Calculated properties

AlFe2Hf (P4/mmm, No. 123), Zr_{Hf}, 25% Zr doping; WC; density of states within about 0.4 eV of the Fermi energy: 1.059 states/eV per atom; spin polarization near the Fermi level: -36.96 %; net spin magnetization integrated over the cell: 2.658 μ_B; largest atomic spin magnetic moment: 0.398 μ_B
anti-CdI2-type OTi2 (P-3m1, No. 164), Au_{Ti}, 12.5% Au doping; HSE06; density of states within about 0.4 eV of the Fermi energy: 0.360 states/eV per atom
Pd7Rh2 (P-31m, No. 162), Rh_{Pd}^{0} (next to 6 Pd and 6 Rh), 27 atoms/cell; rev-vdW-DF2; density of states within about 0.4 eV of the Fermi energy: 1.761 states/eV per atom
YbCu2 (P63/mmc), neutral Cu-on-Yb antisite, 36-atom cell; HSE06 (remark: doubtful); density of states within about 0.4 eV of the Fermi energy: 0.380 states/eV per atom
HfMo2N4Ti (C2/m, No. 12); PBEsol (remark: doubtful: it relaxed to a cell whose proportions differ from the given one's by over 8%); density of states within about 0.4 eV of the Fermi energy: 0.383 states/eV per atom
MgZr3 (P4/mmm, No. 123), Hf_{Zr} (next to 12 Zr), substitution level 1/27; PBEsol; density of states within about 0.4 eV of the Fermi energy: 1.000 states/eV per atom
B4HfTa (P6/mmm, No. 191), vanadium-for-Hf substitution, substitution level 1/4; PBEsol; density of states within about 0.4 eV of the Fermi energy: 0.288 states/eV per atom; spin polarization near the Fermi level: 2.11 %; net spin magnetization integrated over the cell: 0.408 μ_B; largest atomic spin magnetic moment: 0.310 μ_B
In3Al3P5Sb (P3m1); HSE06; density of states within about 0.4 eV of the Fermi energy: 0.040 states/eV per atom
AgBa8Rh3 (R-3m, No. 166), V_{Ba}^{0} (next to 1 Ag and 2 Rh), 24 atoms/cell; PBEsol; density of states within about 0.4 eV of the Fermi energy: 0.666 states/eV per atom
Y2ScRh3Ni3In3 (Imm2), +1% biaxial strain in the (010) plane, other dimensions held; HSE06; density of states within about 0.4 eV of the Fermi energy: 0.465 states/eV per atom; strain energy Es: 3.203 meV per atom; average in-plane stress (tensile positive): 2.864 GPa
Al6Co2IrRh2Ru (Pmm2, No. 25), Pmm2 chemical order, 50% hetero-pairs; HSEsol; density of states within about 0.4 eV of the Fermi energy: 0.133 states/eV per atom
Fe3PdTi4 (P4/mmm, No. 123), V_{Fe}^{0} (site 3 of 3), 32 atoms/cell; r²SCAN (remark: doubtful); density of states within about 0.4 eV of the Fermi energy: 0.726 states/eV per atom; spin polarization near the Fermi level: -11.08 %; net spin magnetization integrated over the cell: 3.261 μ_B; largest atomic spin magnetic moment: 2.071 μ_B
Pd3Se7TeTi (Cm, No. 8); HSE06+D3(BJ); density of states within about 0.4 eV of the Fermi energy: 0.230 states/eV per atom
Se2TeY4 (R-3m, No. 166); r²SCAN; density of states within about 0.4 eV of the Fermi energy: 0.569 states/eV per atom
LaPtInGa2 (P4/nmm), neutral La vacancy, 30-atom cell; r²SCAN; density of states within about 0.4 eV of the Fermi energy: 0.463 states/eV per atom
Cu4Ga8Y (C2/m, No. 12), C_{i}^{0}, 26 atoms/cell; HSE06; density of states within about 0.4 eV of the Fermi energy: 0.220 states/eV per atom